Q: What does r²SCAN+rVV10 give for Fr$_2$CdSe$_2$ (Ibam, no. 72)?
A: The mean net atomic charge of Fr from Bader analysis is 0.78 e, the mean net atomic charge of Cd from Bader analysis is 0.71 e and the mean net atomic charge of Se from Bader analysis is -1.13 e.

Task: estimate the r2SCAN meta-GGA result for Yb$_2$Zn$_3$Ge$_3$ (C2/m, no. 12).
Answer: mean net atomic charge of Yb from Bader analysis 1.40 e, mean net atomic charge of Zn from Bader analysis 0.11 e and mean net atomic charge of Ge from Bader analysis -1.05 e

Q: What does r2SCAN meta-GGA give for Zr3GaO (Cmcm)?
A: The mean net atomic charge of Zr from Bader analysis is 1.10 e, the mean net atomic charge of Ga from Bader analysis is -1.80 e and the mean net atomic charge of O from Bader analysis is -1.50 e.

Q: What does r2SCAN meta-GGA give for LaScNi$_2$Si$_2$ (P$\bar{3}$m1, no. 164)?
A: The mean net atomic charge of La from Bader analysis is 1.53 e, the mean net atomic charge of Sc from Bader analysis is 1.55 e, the mean net atomic charge of Ni from Bader analysis is -0.75 e and the mean net atomic charge of Si from Bader analysis is -0.79 e.

Q: What does r2SCAN meta-GGA give for ScHfFeRu (F$\bar{4}$3m, no. 216)?
A: The mean net atomic charge of Sc from Bader analysis is 1.47 e, the mean net atomic charge of Hf from Bader analysis is 1.33 e, the mean net atomic charge of Fe from Bader analysis is -0.96 e and the mean net atomic charge of Ru from Bader analysis is -1.84 e.

Q: What does r2SCAN meta-GGA give for Zn(HSO$_4$)$_2$ (P2$_1$/c, no. 14)?
A: The mean net atomic charge of Zn from Bader analysis is 1.52 e, the mean net atomic charge of H from Bader analysis is 0.67 e, the mean net atomic charge of S from Bader analysis is 4.09 e and the mean net atomic charge of O from Bader analysis is -1.38 e.

Task: estimate the r2SCAN meta-GGA result for NaK2GeF8 (P-1).
Answer: mean net atomic charge of K from Bader analysis 0.91 e, mean net atomic charge of Na from Bader analysis 0.92 e, mean net atomic charge of Ge from Bader analysis 2.79 e and mean net atomic charge of F from Bader analysis -0.69 e

Task: estimate the r²SCAN+U result for BaSrCeCrO6 (P1).
Answer: mean net atomic charge of Ba from Bader analysis 1.57 e, mean net atomic charge of Sr from Bader analysis 1.63 e, mean net atomic charge of Ce from Bader analysis 2.29 e, mean net atomic charge of Cr from Bader analysis 2.10 e and mean net atomic charge of O from Bader analysis -1.27 e

Task: estimate the r2SCAN meta-GGA result for Sc5Cu4Ag (P4/mmm).
Answer: mean net atomic charge of Sc from Bader analysis 1.50 e, mean net atomic charge of Cu from Bader analysis -1.52 e and mean net atomic charge of Ag from Bader analysis -1.42 e

Q: What does r2SCAN meta-GGA give for Y3Mg11 (Immm)?
A: The mean net atomic charge of Y from Bader analysis is 1.20 e and the mean net atomic charge of Mg from Bader analysis is -0.26 e.

Q: What does r²SCAN+U give for Ni$_2$CoMn$_3$(PO$_4$)$_6$ (P1, no. 1)?
A: The mean net atomic charge of Ni from Bader analysis is 1.46 e, the mean net atomic charge of Co from Bader analysis is 1.90 e, the mean net atomic charge of Mn from Bader analysis is 2.09 e, the mean net atomic charge of P from Bader analysis is 3.90 e and the mean net atomic charge of O from Bader analysis is -1.44 e.

Q: What does r²SCAN+rVV10 give for K$_2$AgYCl$_6$ (P2$_1$/c, no. 14)?
A: The mean net atomic charge of K from Bader analysis is 0.87 e, the mean net atomic charge of Ag from Bader analysis is 0.65 e, the mean net atomic charge of Y from Bader analysis is 2.16 e and the mean net atomic charge of Cl from Bader analysis is -0.76 e.

Task: estimate the r2SCAN meta-GGA result for Ce$_4$Tm$_{11}$S$_{22}$ (C2/m, no. 12).
Answer: mean net atomic charge of Ce from Bader analysis 1.86 e, mean net atomic charge of Tm from Bader analysis 1.98 e and mean net atomic charge of S from Bader analysis -1.33 e

Task: estimate the r2SCAN meta-GGA result for Y$_2$RuO$_6$ (P2$_1$/c, no. 14).
Answer: mean net atomic charge of Y from Bader analysis 2.28 e, mean net atomic charge of Ru from Bader analysis 2.21 e and mean net atomic charge of O from Bader analysis -1.13 e

Q: What does r²SCAN+U give for Sr2TbCu2GaO7 (Ima2)?
A: The mean net atomic charge of Sr from Bader analysis is 1.61 e, the mean net atomic charge of Tb from Bader analysis is 2.19 e, the mean net atomic charge of Cu from Bader analysis is 1.10 e, the mean net atomic charge of Ga from Bader analysis is 1.85 e and the mean net atomic charge of O from Bader analysis is -1.35 e.

Task: estimate the r2SCAN meta-GGA result for BaCa2MgIn4 (R-3m).
Answer: mean net atomic charge of Ba from Bader analysis 1.25 e, mean net atomic charge of Ca from Bader analysis 1.28 e, mean net atomic charge of Mg from Bader analysis 1.31 e and mean net atomic charge of In from Bader analysis -1.28 e

Task: estimate the r2SCAN meta-GGA result for VCr (Imma, no. 74).
Answer: mean net atomic charge of V from Bader analysis 0.40 e and mean net atomic charge of Cr from Bader analysis -0.40 e

Q: What does r²SCAN+U give for PbCd2MnO6 (P21/c)?
A: The mean net atomic charge of Pb from Bader analysis is 2.13 e, the mean net atomic charge of Cd from Bader analysis is 1.34 e, the mean net atomic charge of Mn from Bader analysis is 2.03 e and the mean net atomic charge of O from Bader analysis is -1.14 e.

Q: What does r2SCAN meta-GGA give for TaCuGe$_2$ (P4/nmm, no. 129)?
A: The mean net atomic charge of Ta from Bader analysis is 1.16 e, the mean net atomic charge of Cu from Bader analysis is -0.08 e and the mean net atomic charge of Ge from Bader analysis is -0.54 e.

Task: estimate the r2SCAN meta-GGA result for LaGaZrO5 (C2/c).
Answer: mean net atomic charge of La from Bader analysis 2.22 e, mean net atomic charge of Ga from Bader analysis 1.91 e, mean net atomic charge of Zr from Bader analysis 2.69 e and mean net atomic charge of O from Bader analysis -1.36 e

Task: estimate the r2SCAN meta-GGA result for VNi2Pt (I4/mmm).
Answer: mean net atomic charge of V from Bader analysis 1.27 e, mean net atomic charge of Ni from Bader analysis -0.11 e and mean net atomic charge of Pt from Bader analysis -1.04 e

Task: estimate the r2SCAN meta-GGA result for IrPd$_2$Ga$_8$ (C2/m, no. 12).
Answer: mean net atomic charge of Ir from Bader analysis -1.31 e, mean net atomic charge of Pd from Bader analysis -0.65 e and mean net atomic charge of Ga from Bader analysis 0.33 e

Q: What does r²SCAN+rVV10 give for C26H22N4O6 (P-1)?
A: The mean net atomic charge of C from Bader analysis is 0.29 e, the mean net atomic charge of H from Bader analysis is 0.23 e, the mean net atomic charge of O from Bader analysis is -1.22 e and the mean net atomic charge of N from Bader analysis is -1.32 e.

Q: What does r²SCAN+U+rVV10 give for TlMgMnCl$_5$ (C2/c, no. 15)?
A: The mean net atomic charge of Tl from Bader analysis is 0.78 e, the mean net atomic charge of Mg from Bader analysis is 1.75 e, the mean net atomic charge of Mn from Bader analysis is 1.42 e and the mean net atomic charge of Cl from Bader analysis is -0.79 e.